DFT results

[r²SCAN] Mn₃Ga₂Al (#123): unit cell volume = 84.60 Å³, number of atoms in the cell = 6
[PET-OMAD-S (machine-learned potential)] SnGe₅C₂ (#160): unit cell volume (hexagonal axes) = 442.2 Å³, number of formula units Z = 3, volume per atom = 18.42 Å³
[r²SCAN] Ba3ScInN4 (Pnna): unit cell volume = 731.9 Å³, number of atoms in the cell = 36, volume per atom = 20.33 Å³
[PET-OMat-S (machine-learned potential)] HfTiGe (Ima2): unit cell volume (Z = 4) = 216.0 Å³
[PET-OMAD-S (machine-learned potential)] ordered Rb₀.₅Na₀.₅Mg₀.₂₅Zn₀.₇₅P (#42): unit cell volume (48 atoms) = 1099 Å³, volume per atom = 22.90 Å³
[GGA-PBEsol] PtCo3Al4 (Im-3m): unit cell volume (Z = 2) = 194.4 Å³, volume per atom = 12.15 Å³
[HSE] NbMo₄Co (#216) (remark: not the ground state; doubtful): unit cell volume (24 atoms) = 392.6 Å³
[r2SCAN+U] K3MoF8 (C2/c): unit cell volume (Z = 4) = 756.5 Å³
[MACE-MPA-0 (machine-learned potential)] BaPd2Ga (P63/mmc): unit cell volume = 195.0 Å³, number of atoms in the cell = 8, volume per atom = 24.37 Å³
[r²SCAN] YPdZn (P-62m): unit cell volume = 175.5 Å³, number of formula units Z = 3
[GGA-PBE] MgCl₂ (#164): unit cell volume (Z = 1) = 79.59 Å³, volume per atom = 26.53 Å³
[PET-MAD-S 1.6 (machine-learned potential)] TiO2 (P3221): unit cell volume (9 atoms) = 177.7 Å³
[HSE] Ni2ZrAl (Fm-3m): unit cell volume (Z = 4) = 225.1 Å³, volume per atom = 14.07 Å³
[SevenNet-0 (machine-learned potential)] VSe (#63) (remark: doubtful: it relaxed to a cell whose proportions differ from the given one's by over 8%): unit cell volume (8 atoms) = 141.2 Å³
[RPBE] NaLuO2 (I41/amd): unit cell volume (16 atoms) = 210.0 Å³
[BEEF-vdW] Al₂B₂P₃As (#156): unit cell volume = 133.7 Å³, number of formula units Z = 1